DFT results

crystal & functional & level above the valence edge [eV] & open-circuit voltage [V] & log10 of the dark current [A/cm²] \\
\hline
250 nm Ga$_{21}$In$_{15}$N$_{36}$ layer (doping level 3E16/cm³) containing Ca impurities & VASP (HSE06 on PBE+U geometries) & 0.4753 & 1.49 & -25.6 \\